{"compound": "CsTlRuBr6", "space_group": "F-43m", "method": "DFT (PBEsol)", "remark": "another spin order may be lower", "magnetic moment [μB/formula unit]": 2.00}
{"compound": "Ag₄MgMo₂Te₈O₂₄", "space_group": "P1, #1", "method": "r2SCAN+U", "total spin moment [μB per formula unit]": 0.00}
{"compound": "braunite Mn₇SiO₁₂", "method": "BLYP", "magnetic moment [μB/formula unit]": 13.0}
{"compound": "GdPa4N5", "space_group": "P4/nmm", "method": "r2SCAN meta-GGA", "remark": "the magnetic order is undecided", "net moment per formula unit [μB]": 6.90}